Simulation summary

With GGA-PBEsol, we obtain for Au2HgSiTe4 (space group I-42m, tetragonal) a volume of the conventional unit cell of 487.9 Å³ and a number of formula units Z of 2.

With r²SCAN, we obtain for Sc2Fe2C3 (space group C2/m, monoclinic) a volume of the conventional unit cell of 161.7 Å³, a number of formula units Z of 2 and a volume per atom of 11.55 Å³.

With PBE+D3(BJ), we obtain for Ga2AlAs3 (space group P63mc) a volume of the conventional unit cell (12 atoms) of 276.2 Å³.

Calculations on MgCd3S2Se2 (space group R3m, rhombohedral) with r²SCAN yield a unit-cell volume (hexagonal axes) of 633.7 Å³ and a number of formula units Z of 3.

Calculations on Ti2SnO6 (space group C222) with rigid-ion Morse (force field) yield a volume of the unit cell (Z = 2) of 372.7 Å³.

Calculations on MgLaNi2Zn2 (space group P-3m1) with GGA-PBEsol yield a unit cell volume (6 atoms) of 103.1 Å³.

Calculations on Pb2Zn3S2Se3 (space group R3m, rhombohedral) with PET-OMAD-S (machine-learned potential) yield a unit cell volume (hexagonal axes, 30 atoms) of 778.5 Å³ and a volume per atom of 25.95 Å³.

With rev-vdW-DF2, we obtain for HfZr2TiSe8 (space group P2/m, monoclinic) a volume of the conventional unit cell of 291.2 Å³ and a number of atoms in the cell of 12.

With DFT-LDA, we obtain for K2H6SnO6 (space group R-3, rhombohedral) a unit cell volume (hexagonal axes, 45 atoms) of 429.2 Å³ and a volume per atom of 9.538 Å³.

With r2SCAN+rVV10, we obtain for SrLa3Y2Te6 (space group C2/m, monoclinic) a unit cell volume (Z = 2) of 777.4 Å³ and a volume per atom of 32.39 Å³.

With r²SCAN, we obtain for U2N3 (space group P-3m1, trigonal) a unit-cell volume (Z = 1) of 68.60 Å³.

Calculations on Y4HfZr2O12 (space group P-1, triclinic) with GGA-PBEsol yield a conventional cell volume of 246.3 Å³, a number of atoms in the cell of 19 and a volume per atom of 12.96 Å³.

With GGA-PBEsol, we obtain for zincblende GaP (space group F-43m, cubic) a cell volume of 165.0 Å³, a number of atoms in the cell of 8 and a volume per atom of 20.62 Å³.

Calculations on Pd8Sb3 (space group R-3c) with r²SCAN yield a unit cell volume (hexagonal axes, Z = 12) of 2208 Å³.

With r2SCAN+U+rVV10, we obtain for RbAg2MnCl6 (space group P-1, triclinic) a unit-cell volume (10 atoms) of 286.1 Å³.

Calculations on Sc2Ge2S5 (space group P-3m1, trigonal) with rev-vdW-DF2 yield a unit cell volume of 186.0 Å³ and a number of atoms in the cell of 9.